DFT-r2SCAN predicts that Mg3Pd3Zn2 (R3m) has a B_0 of 98 GPa.